First-principles data

DFT (r2SCAN) gives tetragonal YLiSe2 (No. 141) a cell volume V of 372.3 Å³, a number of atoms in the cell of 16 and a volume per atom of 23.27 Å³.
optB86b-vdW gives TeIBr (P21/m) a cell volume V (Z = 2) of 209.2 Å³.
r2SCAN+rVV10 predicts that BaIr2Sn2 (P4/nmm) has a cell volume V (Z = 2) of 229.5 Å³.
DFT (PBEsol) predicts that tetragonal AlPtCoTi (No. 99) has a cell volume V of 54.21 Å³ and a number of formula units Z of 1.
DFT (r2SCAN) gives Ga5Al3Sb8 (R3m) a cell volume V (hexagonal axes) of 1396 Å³ and a number of formula units Z of 3.
DFT (PBE) gives orthorhombic InCuF4 (No. 65) a cell volume V (12 atoms) of 175.2 Å³.
DFT (r2SCAN) predicts that hexagonal Ga5C4 (No. 194) has a cell volume V (18 atoms) of 223.0 Å³.
hybrid DFT (HSE06) gives AgSbTe2 (Cmmm) a cell volume V of 222.5 Å³ and a number of formula units Z of 2.
DFT (PBE) predicts that luzonite-type Ga3InP4 has a cell volume V of 177.6 Å³ and a number of formula units Z of 1.
r2SCAN+rVV10 gives orthorhombic In2SiSe5 (No. 36) a cell volume V (Z = 4) of 883.8 Å³ and a volume per atom of 27.62 Å³.
DFT (LDA) predicts that 1T-VTe2 (No. 164) (remark: doubtful) has a cell volume V (3 atoms) of 68.77 Å³.
DFT (r2SCAN) predicts that orthorhombic Sn8AuCu (No. 21) has a cell volume V (Z = 2) of 494.7 Å³.
DFT (PBEsol) predicts that CuS (C2/c) has a cell volume V (Z = 4) of 125.0 Å³ and a volume per atom of 15.62 Å³.
GFN1-xTB (tight binding) gives hexagonal diamond (C) a cell volume V of 22.32 Å³ and a number of atoms in the cell of 4.
DFT (r2SCAN) gives tetragonal Ir5Rh4 (No. 139) a cell volume V (Z = 2) of 251.5 Å³ and a volume per atom of 13.97 Å³.
DFT (LDA) gives orthorhombic RuMo3 (No. 71) a cell volume V (Z = 2) of 117.4 Å³ and a volume per atom of 14.68 Å³.
DFT (r2SCAN) gives orthorhombic InRuCa2 (No. 51) a cell volume V of 221.3 Å³, a number of atoms in the cell of 8 and a volume per atom of 27.66 Å³.
DFT (r2SCAN) gives TaIr2Ge2 (Pnnm) a cell volume V (20 atoms) of 313.6 Å³ and a volume per atom of 15.68 Å³.
HSE06+D3 gives orthorhombic CuLi2O2 (No. 71) a cell volume V of 92.40 Å³ and a number of formula units Z of 2.
DFT (PBE) predicts that Lu4Fe3C6 (R-3m) has a cell volume V (hexagonal axes, Z = 3) of 527.3 Å³ and a volume per atom of 13.52 Å³.
PET-OMAD-S (machine-learned potential) predicts that monoclinic Al5GaSb6 (No. 6) has a cell volume V (12 atoms) of 348.4 Å³ and a volume per atom of 29.04 Å³.
DFT (r2SCAN) gives C15 Pt2La a cell volume V of 477.8 Å³ and a number of formula units Z of 8.
DFT (r2SCAN) predicts that trigonal MgBaAsH (No. 156) has a cell volume V of 89.84 Å³, a number of atoms in the cell of 4 and a volume per atom of 22.46 Å³.
DFT (PBEsol) predicts that tetragonal Cu2NiNb (No. 99) has a cell volume V of 50.48 Å³, a number of atoms in the cell of 4 and a volume per atom of 12.62 Å³.
DFT (PBEsol) predicts that orthorhombic PtNiW2 (No. 25) has a cell volume V (Z = 1) of 56.51 Å³.
DFT (PBEsol) predicts that Li2MgI4 (C2/m) has a cell volume V of 447.6 Å³, a number of atoms in the cell of 14 and a volume per atom of 31.97 Å³.
DFT (r2SCAN) gives In4Ga2P3Sb3 (Pmm2) a cell volume V (12 atoms) of 337.8 Å³.
r2SCAN+rVV10 gives orthorhombic SrO2H2 (No. 62) a cell volume V (Z = 4) of 227.8 Å³ and a volume per atom of 11.39 Å³.
DFT (r2SCAN) predicts that Rb2KTlF6 (Fm-3m) has a cell volume V (Z = 4) of 798.4 Å³.
MS2 predicts that fct PtFe has a cell volume V (2 atoms) of 27.04 Å³ and a volume per atom of 13.52 Å³.
DFT (PBE) predicts that rhombohedral GeTiO3 (No. 148) has a cell volume V (hexagonal axes) of 470.3 Å³ and a number of formula units Z of 6.
PET-MAD-S 1.6 (machine-learned potential) gives trigonal Zn2HgCd3Te6 (No. 156) a cell volume V (Z = 1) of 395.8 Å³.